Calculated properties

formula & space group & method & spectral width of the hyperbolic regime [eV] & mean imaginary part of the interband dielectric function from 800 to 2500 nm \\
\hline
Zn3Ir3Mg2 & Amm2, No. 38 & r2SCAN & 0.00 & 42 \\
Sc3O2S2 & C2/m, No. 12 & r2SCAN & 0.47 & 5.7 \\
PdZr2Hf2 & C2/m, No. 12 & r2SCAN & 0.00 & 50 \\
GeTeSe & Immm, No. 71 & r2SCAN+rVV10 & 0.51 & 1.5 \\
MoTaTi & Cmcm, No. 63 & r2SCAN & 0.00 & 48 \\
Sn2AuZr & P4/mmm, No. 123 & r2SCAN & 0.00 & 45 \\
Ga4Pt3RhY2 & P-4m2, No. 115 & r2SCAN & 0.00 & 38 \\
Mn2Pu & R-3m, No. 166 & r2SCAN & 0.00 & 51 \\
GaCuCa & Imm2, No. 44 & r2SCAN & 0.00 & 30 \\
CaCu2Si2 & I4/mmm & r2SCAN & 0.00 & 17 \\
InNi2Ca2 & Immm, No. 71 & r2SCAN & 0.00 & 23 \\
Rh2NiGa & P4/mmm & r2SCAN & 0.00 & 35 \\
Tl2Na & I4/mmm, No. 139 & r2SCAN & 0.00 & 27 \\
Sn2IrRhSr & P4/nmm, No. 129 & r2SCAN & 0.00 & 39 \\
InPt2SrSi & P4/nmm, No. 129 & r2SCAN & 0.00 & 35 \\
RhTi3Ge2 & Immm, No. 71 & r2SCAN & 0.00 & 34 \\